First-principles data

BrCdClO₂Sn₂ in #8 / r²SCAN+rVV10 shifted to the HSE06 gap / refractive index at 589 nm (perpendicular to the ab plane) 2.22 / refractive index at 589 nm (along b) 2.31 / refractive index at 589 nm (along a) 2.39
CdCl₈In₆ in #148 / r²SCAN+rVV10 shifted to the HSE06 gap / refractive index at 589 nm (across c) 2.33 / refractive index at 589 nm (along c) 2.46
YBiTeO6 in P-31c / r²SCAN shifted to the HSE06 gap / refractive index at 589 nm (across c) 2.18 / refractive index at 589 nm (along c) 2.11
SrPb2CdCl8 in P2/m / r²SCAN shifted to the HSE06 gap + SOC / refractive index at 589 nm (at 31° from c) 1.95 / refractive index at 589 nm (at 31° from a) 1.98 / refractive index at 589 nm (along b) 2.00
Sr2HfTe4 in Pbam / r²SCAN+rVV10 shifted to the HSE06 gap / refractive index at 589 nm (along a) 3.35 / refractive index at 589 nm (along b) 3.39 / refractive index at 589 nm (along c) 3.14
LiNaS in #62 / r²SCAN shifted to the HSE06 gap / refractive index at 589 nm (along a) 2.02 / refractive index at 589 nm (along b) 2.00 / refractive index at 589 nm (along c) 2.03
Cl₄CoF₂K₂ in #12 / r²SCAN+U shifted to the HSE06 gap / refractive index at 589 nm (nearly perpendicular to the bc plane) 1.74 / refractive index at 589 nm (at 7° from c) 2.43 / refractive index at 589 nm (along b) 2.49
KRbTe₂Tl₂ in #164 / r²SCAN shifted to the HSE06 gap + SOC / refractive index at 589 nm (across c) 4.06 / refractive index at 589 nm (along c) 4.28
I₆K₂O₁₈Ti in #148 / r²SCAN shifted to the HSE06 gap / refractive index at 589 nm (across c) 2.09 / refractive index at 589 nm (along c) 2.13
GeK₂S₂Te in #12 / r²SCAN+rVV10 shifted to the HSE06 gap / refractive index at 589 nm (along b) 2.06 / refractive index at 589 nm (at 50° from a) 2.19 / refractive index at 589 nm (at 14° from c) 2.50
CdPuRbS₃ in #11 / r²SCAN+rVV10 shifted to the HSE06 gap / refractive index at 589 nm (at 34° from a) 2.09 / refractive index at 589 nm (at 50° from c) 2.37 / refractive index at 589 nm (along b) 2.42
Fe₂MgO₆Sn in #146 / r²SCAN+U shifted to the HSE06 gap / refractive index at 589 nm (across c) 2.19 / refractive index at 589 nm (along c) 2.13
NaMg3AlMo5O20 in P-1 / r²SCAN shifted to the HSE06 gap / refractive index at 589 nm (at 34° from b) 1.95 / refractive index at 589 nm (at 34° from c) 1.96 / refractive index at 589 nm (at 29° from a) 1.98
LiO₁₂Te₃V in #3 / r²SCAN shifted to the HSE06 gap / refractive index at 589 nm (at 3° from a) 2.13 / refractive index at 589 nm (along b) 2.18 / refractive index at 589 nm (nearly perpendicular to the ab plane) 2.23
Cl₂F₄MoTl₂ in #12 / r²SCAN+U shifted to the HSE06 gap / refractive index at 589 nm (at 27° from c) 1.92 / refractive index at 589 nm (along b) 1.96 / refractive index at 589 nm (at 23° from a) 2.01
Ba₂O₆RuTl in #12 / r²SCAN shifted to the HSE06 gap / refractive index at 589 nm (at 34° from a) 2.76 / refractive index at 589 nm (at 25° from b) 2.78 / refractive index at 589 nm (at 11° from c) 2.79
MnO₆RhSr in #149 / r²SCAN shifted to the HSE06 gap / refractive index at 589 nm (across c) 4.16 / refractive index at 589 nm (along c) 3.41
Mg₃O₈P₂-III / r²SCAN shifted to the HSE06 gap / refractive index at 589 nm (at 55° from a) 1.60 / refractive index at 589 nm (at 12° from b) 1.61 / refractive index at 589 nm (at 36° from c) 1.61
Pb3O2I2 in Pnma / r²SCAN shifted to the HSE06 gap + SOC / refractive index at 589 nm (along a) 2.75 / refractive index at 589 nm (along b) 2.70 / refractive index at 589 nm (along c) 2.70
C₄H₈CdO₆ in #14 / r²SCAN+rVV10 shifted to the HSE06 gap / refractive index at 589 nm (at 25° from c) 1.50 / refractive index at 589 nm (at 26° from a) 1.61 / refractive index at 589 nm (along b) 1.65
NaLiSnF6 in P-31c / r²SCAN shifted to the HSE06 gap / refractive index at 589 nm (across c) 1.41 / refractive index at 589 nm (along c) 1.39
HfLaO₆Ta in #163 / r²SCAN shifted to the HSE06 gap / refractive index at 589 nm (across c) 2.05 / refractive index at 589 nm (along c) 1.97
Bi₂MgO₆Sn in #14 / r²SCAN shifted to the HSE06 gap + SOC / refractive index at 589 nm (along b) 2.46 / refractive index at 589 nm (nearly perpendicular to the ab plane) 2.52 / refractive index at 589 nm (at 4° from a) 2.53
Ba₆Li₂O₄₀P₁₂Pb₃ in #2 / r²SCAN shifted to the HSE06 gap + SOC / refractive index at 589 nm (at 28° from b) 1.72 / refractive index at 589 nm (at 36° from c) 1.73 / refractive index at 589 nm (at 47° from a) 1.74